Simulation summary

crystal, space group, method, result
monoclinic VTaO₅, "C2/c, no. 15", PET-OMAD-S (machine-learned potential), lowest Γ-point phonon frequency excluding acoustic modes (imaginary reported as negative) 40.13 cm^-1
orthorhombic Gd₂MnNi₂, "Immm, no. 71", PBEsol, lowest Γ-point phonon frequency excluding acoustic modes (imaginary reported as negative) 104.5 cm^-1
tetragonal Sc₂SbTe, "P4/mmm, no. 123", PBEsol, lowest Γ-point phonon frequency excluding acoustic modes (imaginary reported as negative) 48.00 cm^-1; phonon-limited basal-plane resistivity at 300 K 26.65 micro-ohm cm; e-ph resistivity at 300 K (I ∥ c) 23.16 micro-ohm cm; electron-phonon coupling strength λ 0.310; 300 K electron mean free path 6.863 nm
orthorhombic CsRbMgH₄, "Cmcm, no. 63", PBEsol, lowest Γ-point phonon frequency excluding acoustic modes (imaginary reported as negative) 62.91 cm^-1